FeO in No. 71 by r²SCAN+U -> crystallographic density D_x 5.84 g/cm³ [lab value: FeO (wüstite, Fm-3m): density = 5.7 g/cm³]
Ba3InZr2O9 in P-3m1 by HSE -> theoretical bandgap E_g for a single spin orientation 5.98 eV
AsLaTe(1 0 2) surface in No. 62, terminated by a half-occupied layer of As over Te, from the bulk band edges by HSE -> conduction band minimum below the vacuum level 4.32 eV
Hf2PTe in No. 194 by r²SCAN -> density of states at the Fermi energy 0.34 per eV per atom
AsHf2KO6 in No. 38 by r²SCAN -> electron effective mass 1.25 m₀
Ba2Bi3PZn4 in No. 21, under biaxial strain of -1.5% in the (001) plane by GGA-PBEsol -> wavenumber of the lowest-lying optical phonon at the Brillouin zone centre (negative if imaginary) 45.76 1/cm
ordered CdTe0.75Se0.25 in No. 25 by r²SCAN -> thermal expansion contribution to the band gap temperature coefficient at 300 K 0.01 meV/K, lattice expansion contribution to the zero-point renormalization of the band gap -6 meV, thermal expansion contribution to the band gap renormalization at 300 K (including zero-point expansion) 2 meV
BaO6RhSb in No. 149 by SevenNet-0+D3(BJ) (machine-learned potential) -> wavenumber of the lowest-lying optical phonon at the Brillouin zone centre (negative if imaginary) 89.39 1/cm
CoP3PtS in No. 4, spin-restricted by r²SCAN -> V/N 14.5 Å^3/atom
Pt(001)/SrMoO4(112) (scheelite structure) interface by r²SCAN+rVV10 with HSE06 band edges -> φ_Bn 1.83 eV
AlCuSc2(1 1 0) surface in No. 123, terminated by AlCuSc2 over AlCuSc2 by r²SCAN -> workfunction 3.76 eV
CdCuO6Se2 in No. 14 by r²SCAN shifted to the HSE06 gap -> zero-frequency electronic refractive index 1.86, ion-clamped dielectric constant 3.45, optical constant n at 589 nm 1.89, static electronic birefringence 0.088, double refraction for 589 nm light 0.094, Abbe no. 35
Al5Pd2 in No. 15 by r²SCAN -> real permittivity ε′ at 633 nm 1.0, ε″(633 nm) 27
Ca8Mg in No. 139 by r²SCAN -> K_0 19 GPa
junction between In0.5Ga0.5As0.3125P0.6875 and ZnSe0.625S0.375 grown on Ge(110) by HSE06 + SOC (remark: this method failed a lab check: barrier for electrons) -> conduction band step from In0.5Ga0.5As0.3125P0.6875 to ZnSe0.625S0.375 0.005 eV
chalcopyrite AlLiTe2(1 1 0) surface, atoms: as cut by HSE06, as a correction to r²SCAN+rVV10 -> HSE06 depth of the valence band maximum below the vacuum level 5.59 eV, surface electron affinity (EA) from the HSE06 hybrid functional 2.65 eV
Ni6FeSb in Cmmm by HSE (remark: doubtful) -> V/N 12.2 Å^3/atom
F6NiSnZn in No. 149 by r²SCAN+U -> mean atoms-in-molecules (AIM) basin volume for Zn 8.6 Å^3, mean atoms-in-molecules (AIM) basin volume for Ni 8.8 Å^3, mean atoms-in-molecules (AIM) basin volume for Sn 20.0 Å^3, mean atoms-in-molecules (AIM) basin volume for F 14.5 Å^3
B24CLi2 in No. 118 by r²SCAN -> mean atoms-in-molecules (AIM) basin volume for Li 2.7 Å^3, mean atoms-in-molecules (AIM) basin volume for B 7.4 Å^3, mean atoms-in-molecules (AIM) basin volume for C 13.8 Å^3
ordered Ta0.25Nb0.75P2 in No. 1 by HSE -> theoretical band-gap energy 0.00 eV
GaInO6Zn3 in No. 160 by r²SCAN + SOC -> intrinsic thermopower at 900 K -732 μV K⁻¹
As2Mn3Ni3P in No. 189 by r²SCAN -> maximum local spin magnetic moment μ_spin within a sphere 3.65 Bohr magnetons
Nb7P4 in C2/m, (31-3) surface, ending in NbP over P by r²SCAN -> outward relaxation of surface Nb atoms relative to the slab center -0.13 angstrom, outward relaxation of surface P atoms relative to the slab center -0.02 angstrom
AgIr3Ti8 in No. 123 by r²SCAN -> density of electronic states g(E) within roughly 0.4 eV on either side of the Fermi level 0.493 states/eV per atom